## NbS (#109)
r2SCAN+rVV10 results
unit cell volume: 124.0 Å³
number of formula units Z: 4